DFT results

When HfZr$_3$O$_8$ [P$\bar{4}$m2, tetragonal] is calculated with SevenNet-l3i5 (machine-learned potential), the unit cell volume is 139.6 Å³ and the number of atoms in the cell is 12.

When SnCdSeTe [Pmc21] is calculated with SCAN+rVV10, the unit cell volume is 223.1 Å³, the number of atoms in the cell is 8 and the volume per atom is 27.89 Å³.

When Ga4As3P [P-43m] is calculated with LDA, the unit cell volume (8 atoms) is 173.9 Å³ and the volume per atom is 21.74 Å³.

When Sn$_3$ZnPd$_4$Sr$_2$ [P$\bar{4}$m2, tetragonal] is calculated with r2SCAN, the unit cell volume (Z = 1) is 225.1 Å³.

When LuO$_2$ [P$\bar{1}$, triclinic] is calculated with HSEsol, the unit cell volume (Z = 3) is 111.4 Å³.

We ran LDA on SnZnLu [F$\bar{4}$3m, cubic] and found that its unit cell volume (12 atoms) is 254.0 Å³.

We ran MACE-MPA-0 (machine-learned potential) on Mg3TiAg4 [P4/mmm] and found that its unit cell volume (8 atoms) is 147.8 Å³.

We ran LDA on Be2Nb [P6/mmm] and found that its unit cell volume (Z = 1) is 33.45 Å³.

When ZnFrF$_3$ [Pm$\bar{3}$m, cubic] is calculated with r2SCAN, the unit cell volume (Z = 1) is 78.20 Å³.

When Cu$_3$AuPt$_2$ [P4/mmm, tetragonal] is calculated with r2SCAN, the unit cell volume (6 atoms) is 82.31 Å³.

When Bi$_2$Sb$_6$Te$_9$S$_3$ [Pm, monoclinic] is calculated with PBEsol, the unit cell volume is 630.9 Å³ and the number of formula units Z is 1.

We ran SevenNet-0 (machine-learned potential) on NiCoGeSi [P2$_1$, monoclinic] and found that its unit cell volume (8 atoms) is 94.41 Å³ and its volume per atom is 11.80 Å³.

We ran GFN1-xTB (tight binding) on boron nitride [Fmm2, orthorhombic] and found that its unit cell volume is 74.28 Å³ and its number of formula units Z is 4.

When Ta$_3$Te$_2$ [I4/mmm, tetragonal] is calculated with vdW-DF-cx, the unit cell volume (Z = 2) is 218.9 Å³.

We ran PBE0 on CoBaF$_4$ [Cmc2$_1$, orthorhombic] and found that its unit cell volume (24 atoms) is 365.5 Å³ and its volume per atom is 15.23 Å³.

We ran PBEsol on Ga$_3$ZnY$_3$Ge$_2$ [P$\bar{6}$2m, hexagonal] and found that its unit cell volume is 174.9 Å³ and its number of formula units Z is 1.

We ran r2SCAN on Ru$_2$Sc$_3$Li [P4/mmm, tetragonal] and found that its unit cell volume is 112.6 Å³ and its number of formula units Z is 1.

We ran r²SCAN+D3(BJ) on C6H12AgN2O8 [P-1] and found that its unit cell volume (Z = 1) is 262.5 Å³.

We ran r²SCAN+rVV10 on LaAg$_2$NaCl$_6$ [R$\bar{3}$, rhombohedral] and found that its unit cell volume (hexagonal axes) is 787.8 Å³, its number of formula units Z is 3 and its volume per atom is 26.26 Å³.

We ran r2SCAN on AcPtSb [P63/mmc] and found that its unit cell volume (6 atoms) is 164.3 Å³ and its volume per atom is 27.38 Å³.

We ran r2SCAN on W$_3$Nb$_{13}$ [Amm2, orthorhombic] and found that its unit cell volume (Z = 2) is 561.3 Å³.

When YPtSi [Pnma] is calculated with r2SCAN, the unit cell volume is 223.6 Å³, the number of formula units Z is 4 and the volume per atom is 18.63 Å³.

When AlIn$_5$P$_3$As$_3$ [P3m1, trigonal] is calculated with HSE06, the unit cell volume is 313.2 Å³, the number of atoms in the cell is 12 and the volume per atom is 26.10 Å³.

When rhombohedral lanthanum oxide fluoride is calculated with SevenNet-0 (machine-learned potential), the unit cell volume (hexagonal axes) is 291.1 Å³, the number of atoms in the cell is 18 and the volume per atom is 16.17 Å³.